{"formula": "La3Rh7Ge2", "sg": "R-3m", "xc": "r²SCAN", "interband contribution to ε_2 at 0.5 eV": 71, "interband contribution to ε_2 at 0.75 eV": 63, "interband contribution to ε_2 at 1 eV": 47, "interband contribution to ε_2 at 1.25 eV": 43, "interband contribution to ε_2 at 1.5 eV": 37, "interband contribution to ε_2 at 2 eV": 24}